{"compound": "HoYSc2O6", "space_group": "#38", "method": "optB86b-vdW", "unit-cell volume [Å³]": 236.4, "number of atoms in the cell": 20}
{"compound": "MgTcGe4", "space_group": "#140", "method": "r2SCAN", "unit-cell volume (24 atoms) [Å³]": 416.6}
{"compound": "TiO2", "space_group": "#180", "method": "rigid-ion Morse (force field)", "unit cell volume (Z = 3) [Å³]": 172.7}
{"compound": "YTiTaO6", "space_group": "#163", "method": "HSE06", "cell volume V [Å³]": 222.8, "number of formula units Z": 2}